Simulation summary

ZnIn₂Se₄ (zinc indium selenide) (P4̄2m) by HSE06 → cell volume V 193.1 Å³, number of atoms in the cell 7, volume per atom 27.58 Å³
Mn2FeNiGe2 (Amm2) by SevenNet-0 (machine-learned potential) → cell volume 149.8 Å³, number of atoms in the cell 12, volume per atom 12.48 Å³
HfGeSi (F222) by PET-OMat-S (machine-learned potential) → cell volume 410.1 Å³, number of formula units Z 8
Al₂TeSe (R3m) by MACE-MPA-0+D3(BJ) (machine-learned potential) → volume of the unit cell (hexagonal axes) 326.7 Å³, number of atoms in the cell 12, volume per atom 27.22 Å³